r2SCAN meta-GGA run on MgNi3Sn3 (space group R-3, #148) finished: ratio of absorption cross-section to particle volume for a small sphere suspended in water at wavelengths of 400 to 700 nm = 16 μm²/μm³, ratio of absorption cross-section to particle volume for a small sphere suspended in water at wavelengths of 700 to 1350 nm = 6.8 μm²/μm³
PBEsol + spin-orbit coupling run on BaAuAl2 (space group Cmcm) finished: resistivity ρ_a at T = 300 K = 22 μΩ cm, ρ_b(300 K) = 52 μΩ cm, c-axis resistivity at 300 K = 26 μΩ cm
r2SCAN meta-GGA run on Sc3PdIn3Ge2 (space group P-62m, #189) finished: elastic shear modulus = 35.7 GPa, Young modulus = 94.8 GPa, negative ratio of transverse to axial strain = 0.33, D_calc = 6.74 g/cm^3, bulk modulus −V(∂P/∂V) = 91.5 GPa, universal elastic anisotropy (A_U) = 1.3
G₀W₀@r2SCAN (with r2SCAN's spin-orbit coupling added) run on CdIn4As4Se (space group R3m, #160) finished: calculated spin-orbit-corrected G0W0 minimum direct gap = 0.24 eV, calculated minimum direct gap minus fundamental gap from G0W0 with spin-orbit coupling = 0.00 eV
r2SCAN+rVV10 run on NaGaSe2 (space group I4/mcm, #140) (remark: the crystal is unstable) finished: energy liberated on incorporation of O2 = 4.59 eV per molecule
r2SCAN meta-GGA run on Y3V2N6 (space group I4/mmm, #139) finished: average interband contribution to Im(ε) in the 800–2500 nm range = 3.5
PBEsol+DMFT run on L10 MnPd (space group P4/mmm, #123) finished: largest screened d-shell local moment in the paramagnetic phase = 3.968 μ_B, largest unscreened (instantaneous) d-shell local moment = 4.051 μ_B
r2SCAN meta-GGA run on Y4GeBiSe2 (space group Imma, #74), 0.5 GPa finished: volume per atom = 26 Å³/atom
r2SCAN with HSE06 band edges run on zinc monoxide (space group P63mc, #186), point defect Mg_{Zn}, Wyckoff 2b, x = 1/3, y = 2/3, z = 0.17, at the chemical potential limit most favourable to the defect finished: defect formation energy at mid-gap = 0.12 eV
r2SCAN with HSE06 band edges run on lanthanum carbonate fluoride (space group P-62m, #189), point defect V_{O}, 3g (0.42, 0, 0.5), in the defect's most favourable growth limit (remark: The perfect crystal gains by a distortion that a defect or a carrier set off in another calculation, so it is probably unstable at 0 K, and these numbers are for the undistorted form) finished: defect formation energy at mid-gap = 1.96 eV
r2SCAN meta-GGA run on palladium monoselenide (space group P42/mbc, #135) finished: incompressibility = 104 GPa
HSE06 hybrid DFT run on MgZrN2 (space group I41/amd, #141) finished: calculated minimum direct band gap = 1.60 eV, calculated E_gap with SO coupling = 1.57 eV